formula & symmetry & functional & total spin moment [μB/formula unit] \\
\hline
Li$_{3}$Mg$_{5}$PbSb$_{3}$ & R3m, #160 & r²SCAN+rVV10 & 0.00 \\
V$_{4}$RuRh$_{3}$ & Pmc2$_{1}$, #26 & DFT (r2SCAN) & 0.00 \\
Na2CaTa2Nb2O8 & Amm2 & DFT (r2SCAN) & 0.00 \\
Rb$_{6}$(O$_{2}$)Br$_{4}$ & R$\bar{3}$c, #167 & r²SCAN+rVV10 & 0.00 \\